Calculated properties

## tetragonal WPd$_3$Cu$_2$ [#123]
r2SCAN meta-GGA results
unit cell volume (Z = 1): 83.09 Å³

## hexagonal Sc$_3$Ni$_3$As$_2$S [#189]
DFT (PBE) results
unit cell volume (Z = 1): 135.2 Å³

## BaSi [Cmcm]
MACE-MPA-0 (machine-learned potential) results
unit cell volume (8 atoms): 252.9 Å³

## MgYAuGa [F-43m]
rSCAN results
unit cell volume: 325.1 Å³
number of atoms in the cell: 16

## chalcopyrite NaPN$_2$ [#122]
DFT (PBE) results
unit cell volume: 177.0 Å³
number of formula units Z: 4

## hexagonal HfWFe$_4$ [#186]
DFT (PBEsol) results
remark: doubtful
unit cell volume (12 atoms): 149.3 Å³

## MoIr3 [P63/mmc]
r2SCAN meta-GGA results
unit cell volume (8 atoms): 115.6 Å³

## tetragonal PbSnO$_2$S [#123]
r2SCAN meta-GGA results
unit cell volume (Z = 1): 84.37 Å³

## monoclinic Ba$_2$FeO$_4$ [#14]
r2SCAN+U results
unit cell volume: 476.0 Å³
number of atoms in the cell: 28

## KCrSb4 [Pnma]
DFT (PBE) results
unit cell volume (24 atoms): 725.3 Å³

## tetragonal Ca$_2$PdIn [#123]
r2SCAN meta-GGA results
unit cell volume: 99.20 Å³
number of formula units Z: 1
volume per atom: 24.80 Å³

## tetragonal Re$_3$S$_2$Br$_5$ [#82]
DFT (PBE) results
unit cell volume (40 atoms): 1538 Å³

## orthorhombic Li$_2$AgF$_3$ [#71]
r2SCAN meta-GGA results
unit cell volume (12 atoms): 129.7 Å³
volume per atom: 10.81 Å³

## Sc3Sn2Si3 [P-62m]
PET-OMAD-S (machine-learned potential) results
unit cell volume: 156.0 Å³
number of formula units Z: 1
volume per atom: 19.50 Å³

## tetragonal LaScTe [#129]
DFT-LDA results
unit cell volume: 157.5 Å³
number of atoms in the cell: 6

## HfZrO$_4$ [#18]
DFT (PBE) results
unit cell volume (12 atoms): 150.9 Å³

## tetragonal Sc$_3$Rh$_5$B$_2$ [#127]
r2SCAN meta-GGA results
unit cell volume (Z = 2): 275.8 Å³
volume per atom: 13.79 Å³

## trigonal BaPbSO$_6$ [#149]
r2SCAN meta-GGA results
unit cell volume: 132.0 Å³
number of formula units Z: 1

## HfTi2N4 [P-1]
r2SCAN meta-GGA results
unit cell volume (14 atoms): 160.6 Å³
volume per atom: 11.47 Å³

## cubic CsBaI$_3$ [#221]
DFT (PBEsol) results
unit cell volume (Z = 1): 289.9 Å³

## tetragonal RuAl$_2$ [#139]
DFT (PBEsol) results
unit cell volume: 82.08 Å³
number of atoms in the cell: 6

## orthorhombic Nb$_8$C$_3$N$_5$ [#38]
MACE-MPA-0 (machine-learned potential) results
unit cell volume: 357.9 Å³
number of atoms in the cell: 32

## cubic PdCd [#221]
MS2 results
unit cell volume: 33.14 Å³
number of formula units Z: 1

## rhombohedral BiSb$_3$Te$_6$ [#166]
r2SCAN+D4 results
unit cell volume (hexagonal axes, 60 atoms): 2023 Å³